LiNbO3-type ZnGeO3 [#161] / PBEsol / volume of the conventional unit cell (hexagonal axes): 287.4 Å³ / number of atoms in the cell: 30
orthorhombic Sn6SiGe3 [#44] / HSE06 / unit cell volume: 592.9 Å³ / number of formula units Z: 2